First-principles data

compound, symmetry, functional, interband contribution to ε2 at 0.5 eV, interband contribution to ε2 at 0.75 eV, interband contribution to ε2 at 1 eV, interband contribution to ε2 at 1.25 eV, interband contribution to ε2 at 1.5 eV, interband contribution to ε2 at 2 eV
nickel germanide (Ni7Ge4), No. 187, r²SCAN, 39, 32, 19, 29, 20, 12